crystal & symmetry & system & experiment & method & remark & result \\
\hline
LaY2ScSe6 & R3 & electrons & - & HSE06 + SOC & - & max. power factor/τ (T = 300 K) 22 ×10¹⁰ W/(m K² s); max. power factor/τ (T = 600 K) 42 ×10¹⁰ W/(m K² s); max. power factor/τ (T = 900 K) 51 ×10¹⁰ W/(m K² s) \\
W$_2$SmTlO$_8$ & C2/c & - & - & r²SCAN & - & V$_{zz}$ at the Tl nucleus -2.38 ×10²¹ V/m²; thallium electric field gradient (EFG) asymmetry parameter 0.52; V$_{zz}$ at the W nucleus 30.7 ×10²¹ V/m²; tungsten electric field gradient (EFG) asymmetry parameter 0.83 \\
Cu$_4$Mg$_2$Sr & I4/mcm & - & - & r²SCAN & - & volume-normalized absorption cross section of a small nanosphere in water (400–700 nm) 26 μm²/μm³; volume-normalized absorption cross section of a small nanosphere in water (700–1350 nm) 3.7 μm²/μm³ \\
Rb$_3$ScO$_6$H$_6$ & R-3c & - & - & r²SCAN & - & conduction-band effective mass 0.54 mₑ \\
δ-GaSe & - & - & GaSe (phase not stated): electron mass 0.5 m_e (in the basal plane, indirect-gap conduction band minimum), electron mass 1.6 m_e (along c) & r2SCAN+rVV10 & - & effective mass of conduction electrons within the a–b plane 0.28 mₑ; electron effective mass along [001] 0.32 mₑ \\
P63mc GaN(10-10) on R-3c NaNO3(10-14), fit 2 & - & - & - & r2SCAN+rVV10 with HSE06 band edges & - & VBM of the film relative to the substrate 2.38 eV; CBM of the film relative to the substrate 0.451 eV \\
TaOsTe4 & Pmn21 & - & - & HSE & - & calculated band gap in the presence of spin-orbit coupling 0.00 eV \\
AgSrAs & P6$_3$/mmc & - & - & r2SCAN+rVV10 & - & bulk elastic modulus 58 GPa \\
Sc$_8$AsP$_3$Sb$_4$ & I4/mmm & - & - & MACE-MPA-0 (machine-learned potential) & - & isotropic shear modulus μ (Hill approximation) 47.36 GPa; VRH Young's modulus 117.1 GPa; frequency of the highest optical mode at Γ in the computed cell 284.0 1/cm; excess enthalpy over a mechanical mixture of P4/mmm Sc$_2$AsSb and P4/mmm Sc$_2$PSb -1.685 meV atom⁻¹; Hill-averaged Poisson ratio 0.237; v$_L$ (polycrystal) 5.422 km/s \\
Au$_3$Nb$_4$ & P6/mmm & - & - & r²SCAN & - & volume 17.8 Å3/atom \\
Ir$_3$RuNi$_2$Sc$_6$ & C2/m & - & - & MACE-MPA-0 (machine-learned potential) & - & bulk elastic modulus 145 GPa \\
BeZn$_3$Se$_4$ & I-42m & Se self-interstitial ($\mathrm{Se_{i}}$), in the growth that favours it most & - & r2SCAN with HSE06 band edges & - & formation energy in the +2 charge state with the Fermi level at the valence band maximum 1.94 eV; formation energy in the +1 charge state with the Fermi level at the valence band maximum 2.08 eV; formation energy in the 0 charge state with the Fermi level at the valence band maximum 2.53 eV; formation energy in the -2 charge state with the Fermi level at the valence band maximum 8.41 eV \\
Pb$_2$CaRa$_3$O$_6$ & P-3m1 & - & - & r²SCAN & - & conduction-band effective mass 0.62 mₑ \\
Zn$_4$CdMgSe$_6$ & P3m1 & - & - & HSE & - & E$_{form}$ -0.93 eV/atom \\
PtMo$_2$Hf$_3$ & P-3m1 & - & - & r²SCAN & - & spectral position of the reflectivity minimum 390 nm; R at the reflectance dip 47 % \\
GaAs & - & Mo interstitial migration, q=+2, unpaired electrons: 2 & - & RPA+ on r2SCAN's orbitals & If the spin changes on the way, to 4 unpaired electrons, the barrier in r2SCAN could be as low as 1.17 eV; If the spin changes on the way, to 4 unpaired electrons, the barrier in HSE06 could be as low as 1.20 eV & migration energy for three-dimensional diffusion 1.74 eV \\
BPH6 & Pmn21 & (011) surface & - & r2SCAN+rVV10 & - & surface formation energy 0.25 J m-2 \\
wurtzite BeTe & P6$_3$mc & Te self-interstitial ($\mathrm{Te_{i}}$), in the growth that favours it most & - & r2SCAN with HSE06 band edges & - & formation energy in the +2 charge state with the Fermi level at the valence band maximum 3.88 eV; formation energy in the +1 charge state with the Fermi level at the valence band maximum 3.98 eV; formation energy in the 0 charge state with the Fermi level at the valence band maximum 4.24 eV; formation energy in the -1 charge state with the Fermi level at the valence band maximum 6.68 eV; formation energy in the -2 charge state with the Fermi level at the valence band maximum 8.86 eV \\
Al$_6$Ru$_5$Ni & Immm & - & - & r²SCAN & - & ρλ along the worst axis 12.2 ×10⁻¹⁶ Ω m² \\
Sr$_5$Si$_2$N$_6$ & P2$_1$2$_1$2$_1$ & - & - & r²SCAN & - & volume 16.4 Å3/atom \\
(10-1)-oriented M'-type TaLuO$_4$ surface & - & O-terminated, with LuTaO$_2$ beneath, from the bulk band edges & - & r²SCAN & - & surface electron affinity χ 2.84 eV \\
glassy Si–La–B–O–N (27.2 at.% Si, 10.4 at.% La, 2.4 at.% B, 33 at.% O and 27 at.% N) & - & - & - & r2SCAN+rVV10 & a learned potential made the glass & vibrational specific heat (harmonic, T = 100 K) 0.185 kJ/(kg K); vibrational specific heat (harmonic, T = 150 K) 0.284 kJ/(kg K); vibrational specific heat (harmonic, T = 200 K) 0.368 kJ/(kg K); vibrational specific heat (harmonic, T = 250 K) 0.439 kJ/(kg K); vibrational specific heat (harmonic, T = 300 K) 0.497 kJ/(kg K); vibrational specific heat (harmonic, T = 400 K) 0.583 kJ/(kg K) \\
Zn$_3$Mg$_2$S$_5$ & Imm2 & neutral S self-interstitial ($\mathrm{S_{i}}$), 30-atom cell & - & DFT-LDA & - & calculated max. energy gap near E$_F$ 1.936 eV; calculated electronic gap between occupied and empty levels 1.936 eV \\
Mg2Sn2Sb3N & C2 & - & - & r²SCAN & - & elastic shear modulus 22 GPa; E 57 GPa \\
Zn$_3$NiSr$_3$ & C2/m & - & - & r²SCAN & - & Sr 4d projected DOS at the Fermi level (states/eV per Sr atom) 0.77; Ni 3d projected DOS at the Fermi level (states/eV per Ni atom) 0.48; Zn 3d projected DOS at the Fermi level (states/eV per Zn atom) 0.006 \\
PbBa$_2$GeO$_6$ & P2$_1$ & - & - & vdW-DF2 & - & E$_{form}$ -2.21 eV/atom \\
GaInNa$_2$Ge$_4$N$_8$ & P1 & - & - & r2SCAN+rVV10 & - & bulk elastic modulus 157 GPa \\
Al4ZrGeS10 & Amm2 & - & - & TASK & - & calculated minimum vertical band gap 1.325 eV \\
Ca$_4$Al$_6$O$_{16}$S & I-4 & - & - & r²SCAN & - & static relative permittivity 7.3 \\
ullmannite-type IrBiSe & - & hole carriers & - & HSE06 + SOC & - & Seebeck coefficient S at T = 600 K and doping concentration 1e+18 cm⁻³ 608 uV/K; Seebeck coefficient S at T = 600 K and doping concentration 1e+19 cm⁻³ 411 uV/K; Seebeck coefficient S at T = 600 K and doping concentration 1e+20 cm⁻³ 221 uV/K; Seebeck coefficient S at T = 600 K and doping concentration 1e+21 cm⁻³ 73 uV/K \\
SbAsTe$_3$ & Pnma & Pb substituting for As (PbAs), 1 in 8 & - & HSE06+D3(BJ) & - & calculated max. energy gap near E$_F$ 0.400 eV; calculated electronic gap between occupied and empty levels 0.000 eV \\
Sr$_2$LiRbBr$_6$ & R3 & - & - & HSE & - & calculated bandgap 5.72 eV \\